Calculated properties

formula	space group	case	method	remark	result
Rb₂CuAgH₄	#70	-	r²SCAN	-	E above hull 20 meV/atom; cohesive energy Ec 2.34 eV per atom; theoretical density 3.78 g/cm³
CaZr2TeO8	Cmmm	-3% biaxial strain in the (001) plane	PBEsol	without LO-TO splitting	highest Γ-point phonon frequency 827 cm-1
Ba₃Y(BO₃)₃	#148	-	r²SCAN	-	energy separation between the two highest valence bands 0.00 eV
YbIrGe₃	#107	-	r²SCAN	-	optical dielectric constant (real part, 633 nm) -8.1; imaginary part of the dielectric function at 633 nm 22
Ca3AsP	P21/c	electrons	HSE06 + SOC	-	S (600 K, doping 1e+18 cm⁻³) -504 μV K⁻¹; S (600 K, doping 1e+19 cm⁻³) -315 μV K⁻¹; S (600 K, doping 1e+20 cm⁻³) -176 μV K⁻¹; S (600 K, doping 1e+21 cm⁻³) -91 μV K⁻¹
CaV₂O₆	#12	Cl_{O}, 4i Wyckoff site with reduced coordinates (0.09, 0, 0.73)	r²SCAN with HSE06 band edges	-	(+/0) thermodynamic transition level above the valence band edge 2.59 eV; (+/0) thermodynamic transition level below the conduction band edge 1.91 eV
Nb₃Ge	#86	spin-unpolarized	r²SCAN	-	bulk modulus B 185 GPa
Ni₉SnSi₂	#123	-	r²SCAN	-	number of 3d electrons per nickel atom in filled states 8.9; occupied Ni 3d band center relative to the Fermi level -2.09 eV; number of 5s electrons per tin atom in filled states 1.5; occupied Sn 5s band center relative to the Fermi level -8.68 eV; number of 5p electrons per tin atom in filled states 2.9; occupied Sn 5p band center relative to the Fermi level -4.80 eV